Computed values

With DFT-r2SCAN, we obtain for InGaAlSb3 in Cm a m<sub>e</sub>* of 0.05 m₀. With DFT-r2SCAN, we obtain for PtSi<sub>64</sub> in P-43m, #215 a m<sub>e</sub>* of 0.31 m₀. Calculations on BaAuO<sub>4</sub> in P-1, #2 with TASK (remark: doubtful) yield a m<sub>e</sub>* of 1.86 m₀. Calculations on Sb4SiSe8 in F-43m with DFT-PBEsol yield a m<sub>e</sub>* of 0.20 m₀. With DFT (LDA), we obtain for RbOsF6 in R-3m a m<sub>e</sub>* of 3.41 m₀. Calculations on Y<sub>2</sub>VO<sub>4</sub>(PO<sub>4</sub>) in I-4m2, #119 with DFT-r2SCAN yield a m<sub>e</sub>* of 2.10 m₀. Calculations on phosphorus(III) bromide (PBr<sub>3</sub>) in Pnma, #62 with r2SCAN+rVV10 yield a m<sub>e</sub>* of 1.60 m₀. Calculations on aluminium orthovanadate (AlVO<sub>4</sub>) in Cmcm, #63 with DFT (LDA) yield a m<sub>e</sub>* of 2.17 m₀. With DFT-HSE06, we obtain for MgBH<sub>5</sub> in C2/c, #15 a m<sub>e</sub>* of 0.61 m₀. With r2SCAN+rVV10, we obtain for zinc metatitanate (ZnTiO<sub>3</sub>) in Cmc2<sub>1</sub>, #36 (remark: doubtful) a m<sub>e</sub>* of 2.32 m₀. Calculations on MnCr(PO<sub>4</sub>)<sub>2</sub> in P2<sub>1</sub>/m, #11 with r2SCAN+U yield a m<sub>e</sub>* of 3.30 m₀. Calculations on PbBiSbO<sub>6</sub> in P-31c, #163 with DFT-r2SCAN yield a m<sub>e</sub>* of 0.50 m₀. Calculations on C<sub>4</sub>H<sub>10</sub>N<sub>4</sub>O<sub>2</sub> in P-1, #2 with r2SCAN+rVV10 yield a m<sub>e</sub>* of 1.14 m₀. Calculations on Ga<sub>2</sub>BPAs<sub>2</sub> in Imm2, #44 with DFT-PBEsol (remark: doubtful: the gap is so narrow that the bands may be inverted) yield a m<sub>e</sub>* of 0.32 m₀. With DFT-r2SCAN, we obtain for NaLiSc2F8 in Cmmm a m<sub>e</sub>* of 6.00 m₀. With DFT-r2SCAN, we obtain for HgAu2F8 in P4/mcc a m<sub>e</sub>* of 1.40 m₀. With DFT-r2SCAN, we obtain for Li<sub>11</sub>TiP<sub>5</sub> in Cm, #8 a m<sub>e</sub>* of 1.70 m₀. Calculations on KNaLiRhH<sub>6</sub> in F-43m, #216 with mBEEF yield a m<sub>e</sub>* of 0.66 m₀. With DFT-r2SCAN, we obtain for α-sodium aluminum dioxide a m<sub>e</sub>* of 0.42 m₀. Calculations on Cs<sub>2</sub>LaYSe<sub>4</sub> in P2/m, #10 with r2SCAN+rVV10 yield a m<sub>e</sub>* of 0.55 m₀. Calculations on AgPd<sub>2</sub>F<sub>6</sub> in C2/m, #12 with DFT-r2SCAN yield a m<sub>e</sub>* of 1.20 m₀. With r2SCAN+U, we obtain for Ag2VO(P2O7) in P21/c a m<sub>e</sub>* of 15.00 m₀. Calculations on Ca<sub>2</sub>Cr<sub>2</sub>O<sub>7</sub> in P-1, #2 with r2SCAN+U yield a m<sub>e</sub>* of 6.80 m₀. With r2SCAN+rVV10, we obtain for LiPuBr5 in C2/c a m<sub>e</sub>* of 14.00 m₀. Calculations on Tl<sub>2</sub>SnF<sub>4</sub> in P2<sub>1</sub>/m, #11 with DFT-r2SCAN yield a m<sub>e</sub>* of 0.89 m₀. With AM05, we obtain for MgAg<sub>2</sub>ZrSe<sub>4</sub> in I-4, #82 (ε<sub>biax</sub> = +3.6% in the (001) plane, all other strains zero) a m<sub>e</sub>* of 0.68 m₀. Calculations on anosovite-type tritantalum pentanitride (+3% strain along [100], no Poisson relaxation) with DFT-r2SCAN yield a m<sub>e</sub>* of 0.46 m₀. With DFT-r2SCAN, we obtain for Na2HfSe2S in C2/m a m<sub>e</sub>* of 0.69 m₀. Calculations on Ba2Rh3O8 in C2/m with DFT-r2SCAN yield a m<sub>e</sub>* of 7.60 m₀. Calculations on Ca<sub>2</sub>Ge<sub>4</sub>Se<sub>3</sub>S<sub>3</sub> in P2/m, #10 (in the unit cell of Ca<sub>2</sub>Sn<sub>4</sub>Se<sub>3</sub>S<sub>3</sub>) with DFT (LDA) yield a m<sub>e</sub>* of 0.21 m₀. With HSE06+D3(BJ), we obtain for H5AsCl2 in Imm2 a m<sub>e</sub>* of 0.45 m₀. Calculations on K3U2VTe6 in C2/m with r2SCAN+rVV10 yield a m<sub>e</sub>* of 4.60 m₀.